DFT results

- Zr2Se5 (space group P21/m, No. 11): r2SCAN+rVV10 formation enthalpy -1.4 eV per atom
- Ca2Pd4Ge3Sb (space group P-4m2, No. 115): r2SCAN formation enthalpy -0.7 eV per atom
- Co2(OH)3Br (space group C2/m, No. 12): r2SCAN+U formation enthalpy -1.1 eV per atom
- BaCd2PtSi (space group I4mm, No. 107): PBEsol formation enthalpy -0.5 eV per atom
- Mg8Hg8Si16SbAs31 (space group P1): r2SCANh formation enthalpy -0.2 eV per atom
- B19 WIr: r2SCAN formation enthalpy -0.3 eV per atom
- PdPt14Sn (space group Amm2, No. 38): r2SCAN formation enthalpy -0.1 eV per atom
- ScPS (space group Pnma, No. 62): r2SCAN formation enthalpy -1.5 eV per atom
- WNi3 (space group P4/mmm): LAK (remark: doubtful: it includes the strain energy of another functional's geometry) formation enthalpy 0.2 eV per atom
- AsSe2 (space group R-3m, No. 166): HSE06+D3(BJ) formation enthalpy 0.0 eV per atom
- Rh4Sn3As (space group R3, No. 146): r2SCAN formation enthalpy -0.4 eV per atom
- Y4Bi3Sb (space group Cmmm, No. 65): r2SCAN formation enthalpy -1.2 eV per atom